Q: What does PBE0 give for Tl<sub>3</sub>VS<sub>4</sub> [I-43m]?
A: The conventional cell volume (16 atoms) is 444.6 Å³.

Task: estimate the DFT (PBEsol) result for In<sub>3</sub>Al<sub>2</sub>GaSb<sub>3</sub>As<sub>3</sub> [Cm].
Answer: unit-cell volume 685.6 Å³, number of formula units Z 2 and volume per atom 28.57 Å³

Task: estimate the DFT (r2SCAN) result for In<sub>2</sub>AlGaO<sub>6</sub> [R3].
Answer: conventional cell volume (hexagonal axes) 317.7 Å³, number of formula units Z 3 and volume per atom 10.59 Å³

Q: What does r²SCAN+D3(BJ) give for GaSe [F-43m]?
A: The cell volume is 223.6 Å³ and the number of atoms in the cell is 8.

Task: estimate the r²SCAN+rVV10 result for CaSnTe<sub>2</sub> [Fd-3m].
Answer: unit cell volume 2072 Å³, number of atoms in the cell 64 and volume per atom 32.37 Å³

Task: estimate the DFT (r2SCAN) result for GeSi<sub>2</sub>N<sub>4</sub> [Pm].
Answer: unit cell volume 154.4 Å³, number of atoms in the cell 14 and volume per atom 11.03 Å³

Task: estimate the HSE06+D3 result for B<sub>4</sub>TeSe<sub>3</sub>S<sub>4</sub> [P1].
Answer: volume of the unit cell 307.1 Å³ and number of formula units Z 1

Task: estimate the DFT (r2SCAN) result for Sr<sub>2</sub>Pd<sub>2</sub>Ge<sub>3</sub> [Cmcm].
Answer: unit-cell volume 602.6 Å³ and number of atoms in the cell 28

Task: estimate the DFT (r2SCAN) result for BaPt<sub>4</sub>P<sub>6</sub> [C2/c].
Answer: unit cell volume (44 atoms) 780.1 Å³

Q: What does DFT (r2SCAN) give for GeN [Pnnm]?
A: The unit cell volume is 117.3 Å³, the number of atoms in the cell is 8 and the volume per atom is 14.66 Å³.

Q: What does DFT (r2SCAN) give for La<sub>8</sub>Mg<sub>2</sub>Al [C2/m]?
A: The volume of the conventional unit cell is 740.5 Å³ and the number of atoms in the cell is 22.

Task: estimate the DFT (PBE) result for ZrVSiGe [Pmm2].
Answer: unit cell volume (Z = 1) 66.41 Å³